Calculated properties

NiSnF8 in P-1, triclinic by r2SCAN+rVV10 -> shear modulus 20 GPa, modulus of elasticity 51 GPa
YFe2Al3 in Cmcm, orthorhombic by DFT (r2SCAN) -> Y 4d PDOS per atom integrated over occupied states 2.1, centroid of the occupied Y 4d PDOS (E_F = 0) -2.05 eV, Fe 3d PDOS per atom integrated over occupied states 6.9, centroid of the occupied Fe 3d PDOS (E_F = 0) -2.19 eV, Al 3p PDOS per atom integrated over occupied states 2.4, centroid of the occupied Al 3p PDOS (E_F = 0) -3.19 eV